Calculated properties

* thallium mercury oxide (TlHgO) (space group C2/m, no. 12): r2SCAN meta-GGA Debye mean of the sound speeds 1.01 km/s, highest sound speed in any direction 3.40 km/s, lowest sound speed in any direction 0.63 km/s, acoustic impedance of a polycrystal 18.0 MRayl, least lattice thermal conductivity at 300 K by Cahill's model 0.25 W/(m K)